BaMg₃Si (space group P6₃/mmc) was studied in a learned potential, on a structure that the potential relaxed and DFT didn't, where its V_MLIP (MLIP-relaxed geometry, not DFT-relaxed) equals 26.97 Å3/atom, its MLIP formation energy (MLIP-relaxed structure, no DFT relaxation) equals -0.023 eV/atom and its ΔE_MLIP vs. competing phases (MLIP-relaxed, not DFT-relaxed) equals 257 meV/atom.